Simulation summary

PET-MAD-S 1.6 (machine-learned potential) predicts that HgMgSeTe (P3m1, #156) has a cell volume of 126.1 Å³, a number of formula units Z of 1 and a volume per atom of 31.53 Å³.
r2SCAN predicts that FeHf15N8 (Imm2) has a cell volume V (Z = 2) of 725.3 Å³.
PBE+U gives C2Li2MnO6 (P21/c, #14) a volume of the conventional unit cell of 301.4 Å³ and a number of atoms in the cell of 22.
r2SCAN gives O8Sr2Zr3 (C2/m, #12) a cell volume V of 400.4 Å³ and a number of formula units Z of 2.
PBEsol predicts that GePaTc (Pnma, #62) has a unit cell volume (Z = 4) of 219.7 Å³.
SevenNet-l3i5 (machine-learned potential) gives AlGa2LaS6 (P4/mmm, #123) a volume of the conventional unit cell (10 atoms) of 212.2 Å³.
PBEsol predicts that CaInZn (I4/mmm, #139) has a unit cell volume of 290.7 Å³ and a number of formula units Z of 4.
HSE06 gives Nb3Ta2Ti (P4/mmm, #123) a unit-cell volume of 106.8 Å³ and a number of atoms in the cell of 6.
r2SCAN gives Ge2Ni2STe3 (R3m, #160) a unit cell volume (hexagonal axes) of 548.4 Å³ and a number of formula units Z of 3.
r2SCAN+U gives NaWF6 (C2/m) a unit cell volume of 266.7 Å³ and a number of formula units Z of 2.
PBEsol gives Au2InSn7 (P1) a unit cell volume (Z = 1) of 247.2 Å³ and a volume per atom of 24.72 Å³.
r2SCAN+D4 gives Al2Ca4Cu3Zn3 (Pm, #6) a cell volume V of 224.2 Å³ and a number of formula units Z of 1.